Task: estimate the r2SCAN meta-GGA result for the Ca-Au-Ga compound CaAu₂Ga₂ in I4/mmm, no. 139.
Answer: absorption of a small sphere in water (400 to 700 nm) 27 μm²/μm³ and absorption of a small sphere in water (700 to 1350 nm) 3.8 μm²/μm³

Q: What does r2SCAN meta-GGA give for the rhodium gallium boride Rh₃GaB in P6₃/mmc, no. 194?
A: The absorption of a small sphere in water (400 to 700 nm) is 17 μm²/μm³ and the absorption of a small sphere in water (700 to 1350 nm) is 4.4 μm²/μm³.